Simulation summary

MgNi3N (space group Pm-3m); r²SCAN; nearest neighbours (Ni–N) 1.89 Å; nearest neighbours (Mg–Ni) 2.67 Å
Sc3IrO7 (space group C2221); r²SCAN; nearest neighbours (Ir–O) 1.91 Å; nearest neighbours (Sc–O) 2.08 Å
Rb2Th2S5 (space group Cmce); r2SCAN+rVV10; nearest neighbours (Th–S) 2.76 Å; nearest neighbours (Rb–S) 3.30 Å
LaPt4Ga6 (space group P-6m2); r²SCAN; nearest neighbours (Pt–Ga) 2.55 Å; nearest neighbours (La–Ga) 3.24 Å
La3IrSn (space group Pnma); r²SCAN; nearest neighbours (La–Ir) 2.66 Å; nearest neighbours (La–Sn) 3.41 Å
Zr2TiN2 (space group C2/m); r²SCAN; nearest neighbours (Ti–N) 2.03 Å; nearest neighbours (Zr–N) 2.24 Å
Tl2AgNpBr8 (space group P2/m); r2SCAN+rVV10; nearest neighbours (Ag–Br) 2.60 Å; nearest neighbours (Np–Br) 2.75 Å; nearest neighbours (Tl–Br) 3.06 Å
K3Cu2HP4O14 (space group P-1); r²SCAN; nearest neighbours (H–O) 1.20 Å; nearest neighbours (P–O) 1.50 Å; nearest neighbours (Cu–O) 1.94 Å; nearest neighbours (K–O) 2.71 Å